Calculated properties

We ran DFT-r2SCAN on Cr2CuSrO8 (space group P-1, #2) and found that its energy above hull (E_hull) is 61 meV per atom, its E_coh per atom is 4.89 eV per atom and its theoretical density is 4.26 g/cm^3.

When Fe_In in non-crystalline In0.1429Ga0.1429Zn0.1429O0.5714 (mean of the individual site values) is calculated with DFT-HSE06 (remark: this method failed its lab check; a learned potential made the glass; often metastable), the (-1/0) CTL above the VBM is 3.03 eV and the (-1/0) CTL below the CBM is -0.34 eV.

We ran DFT-r2SCAN on Fe-langasite TaFe3Ba3Si2O14 and found that its formation energy from the elements is -2.76 eV per atom.

When hexagonal NbB2 (applied [11-20]–[0001] shear of +3.6%) is calculated with DFT-PBEsol, the lowest ω_opt(Γ) (< 0 if imaginary) is 413.9 cm⁻¹.

When Sn8O13P2 (space group C2/m, #12) is calculated with DFT-r2SCAN, the bulk modulus K is 29 GPa.

We ran PET-OMat-S (machine-learned potential) on V4Al3 (space group I4/mmm) and found that its bulk modulus K is 143 GPa.

When VW2B4 (space group Immm, #71) is calculated with DFT-PBEsol, the density of electronic states g(E) within roughly 0.2 eV on either side of the Fermi level is 0.385 states/eV per atom, the G_VRH is 215.4 GPa, the Hill Young's modulus EH is 532.6 GPa, the VRH Poisson's ratio is 0.236, the vL (polycrystal) is 7.236 km/s and the polycrystalline transverse sound velocity is 4.252 km/s.

We ran DFT-r2SCAN on W3Ge4(114) surface (space group I4/mmm, #139) and found that its E_vac − EF is 4.91 eV.

We ran r²SCAN+rVV10 on Ni3Sn4 (100) [C2/m] grown on CaSb2O6 (10-12) [P-31m] and found that its shortest film–substrate distance is 1.89 angstrom and its interface dipole (ID) is -0.355 eV.

We ran DFT-r2SCAN on TaNi6In (space group P4/mmm) and found that its per-atom electron population of the occupied In(5p) states is 2.5 and its EF-referenced center of mass of the occupied In 5p partial DOS is -4.19 eV.

When CaCu2GeSe4 (space group I-42m, #121) is calculated with DFT-PBEsol, the formation energy from the elements is -0.60 eV per atom.

We ran DFT-PBEsol on MgOF (space group C2/m, #12) and found that its lowest ω_opt(Γ) (< 0 if imaginary) is 193.4 cm⁻¹, its ε∞ (isotropic average) is 2.593 and its mean long-wavelength refractive index is 1.610.

We ran DFT-r2SCAN on Sc3As2Te (space group I4/mmm, #139) and found that its closest Sc–As contact distance is 2.67 angstrom and its closest Sc–Te contact distance is 2.81 angstrom.

When ML GaTe in contact with W (110) is calculated with r²SCAN+rVV10 with HSE06 band edges (remark: this method failed a lab check: a barrier's change between two contacts, against spectra), the n-type Schottky barrier height is 0.705 eV and the p-type Schottky barrier height is 1.42 eV.

We ran DFT-r2SCAN on non-crystalline B32Fe57Si11 (remark: a learned potential made the glass) and found that its density (d) is 6.631 g/cm^3, its average coordination number is 11.59, its mean bond length is 2.376 angstrom and its energy of formation is -0.044 eV per atom.

When N_i in ordered Zr0.75Ti0.25N (space group R-3m, #166) is calculated with DFT-r2SCAN, the binding energy for single-N insertion is -2.70 eV, the relaxation volume of one N interstitial is 12.4 Å³ and the ΔM_tot of the cell on adding one N atom is 0.00 μB.

We ran r²SCAN+rVV10 on Ta2O5 (100) [C2/c] grown on Nb2O5 (100) [C2/c] and found that its separation work is 2.45 J/m², its shortest film–substrate distance is 2.10 angstrom and its interface dipole (ID) is 0.130 eV.

When In2O3 (100) [Ia-3] grown on GeO2 (10-11) [P3121] is calculated with r²SCAN+rVV10, the shortest film–substrate distance is 1.70 angstrom.

We ran r²SCAN+rVV10 on P4O7 (space group P21/c) and found that its mean Bader basin volume V_Bader of P is 11.3 Å³ and its mean Bader basin volume V_Bader of O is 15.3 Å³.

We ran r²SCAN+rVV10 on MgBaSbF (space group P4/nmm, #129) (temp. 300 K) and found that its phonon frequency below which 50% of the heat is carried for a grain size of 100 nm is 61 cm⁻¹ and its phonon frequency below which 90% of the heat is carried for a grain size of 100 nm is 208 cm⁻¹.

When MoRaN3 (space group C2/m, #12) is calculated with DFT-r2SCAN, the average net Bader charge per Ra atom is 1.56 e, the average net Bader charge per Mo atom is 2.19 e and the average net Bader charge per N atom is -1.25 e.

We ran BLYP on B2 AlCo (space group Pm-3m, #221) and found that its formation energy from the elements is -0.59 eV per atom. As measured, AlCo (Pm-3m) has a formation enthalpy of -26.4 kcal/mol (298 K).

When MnNdSi (space group P4/nmm, #129) is calculated with DFT-r2SCAN, the average net Bader charge per Nd atom is 1.23 e, the average net Bader charge per Mn atom is 0.35 e and the average net Bader charge per Si atom is -1.58 e.

When non-crystalline Ti0.74Ta0.19Ba0.07O2.025 is calculated with r²SCAN+rVV10 (remark: a learned potential made the glass), the mean Born effective charge (BEC) on barium atoms is 2.98 e, the mean Born effective charge (BEC) on oxygen atoms is -2.61 e, the mean Born effective charge (BEC) on tantalum atoms is 6.45 e and the mean Born effective charge (BEC) on titanium atoms is 5.22 e.